Calculated properties

Formula; Space group; Functional; Result
TaAs2; No. 12; GGA-PBEsol; volume of the unit cell (12 atoms) 212.3 Å³
BeZnSiO4; No. 146; r²SCAN; unit cell volume (hexagonal axes, 126 atoms) 1314 Å³
AuLi3; Pm-3m; MS-B86bl; "volume of the conventional unit cell 62.68 Å³; number of formula units Z 1"
CrGaS3; No. 70; GGA-PBE; volume of the conventional unit cell (80 atoms) 1514 Å³
Mg5Pb5Ag8Li2S20; No. 82; r²SCAN+rVV10; cell volume (80 atoms) 1563 Å³
Al3Fe4; No. 139; r²SCAN; "conventional cell volume 178.1 Å³; number of formula units Z 2; volume per atom 12.72 Å³"
PtNi15; P-6m2; GGA-PBEsol; "unit cell volume 172.2 Å³; number of formula units Z 1; volume per atom 10.76 Å³"
Pt3W; No. 194; PET-MAD-S 1.6 (machine-learned potential); "volume of the unit cell 123.1 Å³; number of atoms in the cell 8"